Computed values

- CuMnTeO6 (space group P42nm), temp. 300 K: r2SCAN+U lattice thermal conductivity 10 W/(m K), isotopically pure lattice thermal conductivity 10 W/(m K), lattice thermal conductivity in 100 nm grains 7.2 W/(m K), lattice thermal diffusivity 3.4 mm²/s, isochoric heat capacity 2.98 MJ/(m³ K), heat capacity weighted anharmonic linewidth percent of frequency 1.3
- NaPbYF6 (space group P42nm): r2SCAN meta-GGA electron mass (in the ab plane) 1.2 m_e, electron mass (along c) 4.2 m_e
- ordered CsLi2P0.5Sb0.5 (space group Pmm2): r2SCAN+D4 lowest optical phonon at the zone centre (negative if imaginary) 27.90 cm⁻¹
- Ba2LaRh4Sb3 (space group P-4m2): r2SCAN meta-GGA density 8.19 g/cm³